Pd2PtCu4 (space group Immm, #71); r²SCAN; colour CIELAB (L*) 82; colour CIELAB (a*) -1; colour CIELAB (b*) 5; colour CIELAB (C*) 5
CsMgMoF6 (space group Imma); r2SCAN+U; energy above hull 0.0 meV/atom; density 4.11 g/cm³
BiSn2Te4 (space group Fdd2, #43); r2SCAN+rVV10 (remark: metallic, and in good metals electrons carry most of the heat); bulk over shear modulus 2.49; longitudinal sound speed 2.97 km/s; transverse sound speed 1.52 km/s; mean sound speed 1.70 km/s; Debye temperature 156 K; minimum lattice thermal conductivity 0.32 W/(m K)
PbSO4 (space group Pnma, #62); r2SCAN+rVV10; energy above hull 45 meV/atom; cohesive energy 4.53 eV/atom; density 5.88 g/cm³; formation energy with spin-orbit coupling -1.534 eV/atom; vs measured: cohesive energy = 2390.4 kJ/mol (298.15 K, atomisation enthalpy at 298 K), density = 6.3 g/cm³, formation enthalpy = -219.9 kcal/mol, or -1.589 eV/atom (BaSO4 type, 298 K)
H-LaBO3, Be dopant on a B site; r2SCAN with HSE06 band edges; emission width at 300 K (electron capture at charge 0) 0.80 eV
LuCo2Tl (space group Pmma, #51); GGA-PBEsol (remark: the magnetic order is undecided); largest atomic moment 1.40 μB; magnetisation 0.39 T; size of the spin polarisation at Fermi level 59 %; lead of parallel spins over the best other order 1 meV per magnetic atom
PbYb2AlF9 (space group P-1, #2); r²SCAN; calculated band gap 0.0 eV
CdHgZn2Te4 (space group Cm, #8), (010) facet, 8.8 Å film; r²SCAN; surface electron affinity 3.7 eV
3R-WS2 (space group R3m, #160), vanadium dopant on a W site; HSE; transition level above valence band (0/-1) 0.09 eV; transition level below conduction band (0/-1) 1.51 eV
BiSe2 (space group C2/m, #12); r2SCAN+rVV10; elastic constant (C46) 5.3 GPa
Tb4As3 (space group I-43d, #220); r2SCAN+rVV10 (remark: 4f moments left out); net moment 0.0 μB/atom
Mg3Cr2Si3O12 (space group Ia-3d, #230); r²SCAN; density 3.85 g/cm³; energy above competing phases 51 meV/atom; cohesive energy 5.87 eV/atom; vs measured: density = 3.83 g/cm³ (knorringite (garnet))
edenharterite TlPbAs3S6; r²SCAN; bulk modulus 18 GPa
ZrAgNi4 (space group F-43m, #216); GGA-PBEsol; energy of formation -0.4 eV/atom
AgAuTe4 (space group P2/c, #13); r2SCAN + SOC (remark: The undoped crystal's own electrons and holes change the coefficient by 10 μV/K or more up to 10²⁰ per cm³ at 300 K, up to 10²⁰ at 600 K and up to 10²⁰ at 900 K, and the second set's often at heavier doping and lower temperature too. Those values, of which some even have their sign reversed, hang on the overlap, and on giving electrons and holes the same relaxation time. r2SCAN can close a real gap. HSE06 gives these bands a gap of 0.05 eV); undoped conductivity over relaxation time (best conducting, 300 K) 8.5 ×10¹⁸ per Ω m s; undoped conductivity over relaxation time (best conducting, 600 K) 14 ×10¹⁸ per Ω m s; undoped conductivity over relaxation time (best conducting, 900 K) 23 ×10¹⁸ per Ω m s; undoped conductivity over relaxation time (second, 300 K) 7.9 ×10¹⁸ per Ω m s; undoped conductivity over relaxation time (second, 600 K) 12 ×10¹⁸ per Ω m s; undoped conductivity over relaxation time (second, 900 K) 18 ×10¹⁸ per Ω m s
KSn(C2O4)F (space group P2_1/c, #14); HSE; calculated least direct gap 3.82 eV; calculated band gap with spin-orbit coupling 3.68 eV; calculated least direct gap with spin-orbit coupling 3.81 eV
Sc3Pt2Ga3 (space group P-62m, #189), (10-10) facet, 6.1 Å film; mTASK (remark: doubtful); density of states within about 0.2 eV of the Fermi level 0.545 states/eV per atom
Tm2Ni2Al (space group Immm); r²SCAN; shear modulus 42.4 GPa; Young's modulus 112 GPa; Poisson ratio 0.32; density 9.00 g/cm³; hydrostatic bulk modulus 103 GPa; universal anisotropy index 0.62
CuHf7Zr8O32 (space group I-42m, #121); r²SCAN; density 7.99 g/cm³; energy above competing phases 88 meV/atom; cohesive energy 7.33 eV/atom
Ti4GaC3 MAX phase; r²SCAN; lattice constant a 3.083 Å; lattice constant c 23.19 Å; density 5.169 g/cm³; mean distance to the nearest neighbour 2.194 Å; vs measured: a = 3.06 Å (MAX phase)
Zr3Pt2PdZn3 (space group P-62m, #189); GGA-PBEsol; lowest optical phonon at the zone centre (negative if imaginary) 97.46 cm⁻¹
V2WO6 (space group P42/mnm), (110) surface, slab: large; RPBE; adsorption energy of H2O by RPBE -0.47 eV
Ca4Cu3Si (space group Pmm2, #25); r²SCAN; elastic constant (C44) 26.3 GPa; elastic constant (C55) 18.9 GPa; elastic constant (C66) 21.8 GPa
ScIn2AlN4 (space group Cmmm, #65); HSE; calculated smallest direct gap 2.141 eV